Q: What does SevenNet-l3i5+D3(BJ) (machine-learned potential) give for tetragonal SnGa₄Sb₂Se [I4̄2m]?
A: The unit cell volume (Z = 2) is 440.3 Å³ and the volume per atom is 27.52 Å³.

Task: estimate the HSE06 result for TlLa2Cl7 [C2/m].
Answer: unit cell volume 538.6 Å³, number of atoms in the cell 20 and volume per atom 26.93 Å³

Task: estimate the r2SCAN result for trigonal rubidium lithium silver telluride (RbLiAg₂Te₂) [P3̄m1].
Answer: unit cell volume (6 atoms) 168.5 Å³ and volume per atom 28.08 Å³

Task: estimate the PBEsol result for hexagonal FeSn₈ intermetallic [P6̄2m].
Answer: unit cell volume 218.7 Å³ and number of atoms in the cell 9

Q: What does BLYP give for cubic perovskite potassium magnesium fluoride?
A: The unit cell volume (5 atoms) is 67.65 Å³ and the volume per atom is 13.53 Å³.

Task: estimate the MACE-MPA-0 (machine-learned potential) result for orthorhombic CaZn₃Cu₂ intermetallic [Cmmm].
Answer: unit cell volume 201.5 Å³ and number of atoms in the cell 12

Q: What does PBEsol give for orthorhombic YNi₄Sn intermetallic [Cmmm]?
A: The unit cell volume (12 atoms) is 177.0 Å³.

Q: What does PBEsol give for hexagonal SiGe [P6̄m2]?
A: The unit cell volume is 84.95 Å³ and the number of atoms in the cell is 4.

Q: What does r2SCAN+rVV10 give for orthorhombic tungsten molybdenum selenide (WMo₃Se₈) [Pmm2]?
A: The unit cell volume is 248.7 Å³ and the number of atoms in the cell is 12.

Task: estimate the r2SCAN result for K3AgHgSb2 [Pc].
Answer: unit cell volume (Z = 2) 554.5 Å³

Q: What does r2SCAN+rVV10 give for rhombohedral sodium protactinium plutonium telluride (Na₃PaPu₃Te₈) [R3̄m]?
A: The unit cell volume (hexagonal axes, Z = 3) is 1543 Å³ and the volume per atom is 34.30 Å³.

Q: What does r2SCAN give for antiperovskite La3InN [Pm-3m]?
A: The unit cell volume (Z = 1) is 135.8 Å³.

Q: What does r2SCAN give for rhombohedral calcium yttrium nitride (Ca₂YN₂) [R3̄m]?
A: The unit cell volume (hexagonal axes, 15 atoms) is 301.6 Å³.

Q: What does r2SCAN+U give for orthorhombic vanadium(III) oxyfluoride [Pnma]?
A: The unit cell volume (Z = 4) is 143.6 Å³.

Q: What does r2SCAN give for cubic YPtSn intermetallic [F4̄3m]?
A: The unit cell volume (Z = 4) is 289.9 Å³ and the volume per atom is 24.16 Å³.

Q: What does PBEsol give for rhombohedral Al₂Ga₅SbAs₆ [R3m]?
A: The unit cell volume (hexagonal axes, 42 atoms) is 988.5 Å³ and the volume per atom is 23.54 Å³.